formula, space group, case, theory, result
orthorhombic CoPd2, Cmcm, ↑↑ spin arrangement, DFT-LDA, density of states within about 0.4 eV of the Fermi level 1.208 states/eV per atom; spin polarisation near the Fermi level -55.74 %; largest spin moment on one atom 1.907 μB
orthorhombic Y2ScRh3Ni3In3, Imm2, +1% biaxial (010) strain at constant perpendicular cell length, r2SCAN+rVV10, "density of states within about 0.4 eV of the Fermi level 0.639 states/eV per atom; energy relative to the unstrained cell 3.144 meV/atom; mean in-plane stress, positive in tension 2.897 GPa"
trigonal CuPdAu7, P-31c, -, DFT (PBEsol), density of states within about 0.4 eV of the Fermi level 0.337 states/eV per atom
tetragonal Mn2FeCoN4, I-4, "substitutional Cd impurity at the Co site (CdCo), 1 of 4 replaced", DFT (PBEsol), density of states within about 0.4 eV of the Fermi level 0.736 states/eV per atom